DFT results

According to r²SCAN, ErPt2Al3 (P6/mmm, No. 191) has a unit cell volume (24 atoms) of 415.7 Å³. At the GGA-PBEsol level, AlRhF6 (R-3) shows a cell volume V (hexagonal axes) of 268.3 Å³ and a number of formula units Z of 3. According to r²SCAN+rVV10, GaAlS2 (C2/c) has a unit cell volume (64 atoms) of 1492 Å³. At the GGA-PBEsol level, ZrAl2 (Fd-3m) shows a unit cell volume (24 atoms) of 416.5 Å³.